Simulation summary

With DFT-r2SCAN, we obtain for LaY4Pd3 in P4/mmm a unit cell volume (8 atoms) of 200.1 Å³.
Calculations on RbCoO6I in P312 with MACE-MPA-0 (machine-learned potential) yield a volume of the conventional unit cell of 139.7 Å³ and a number of atoms in the cell of 9.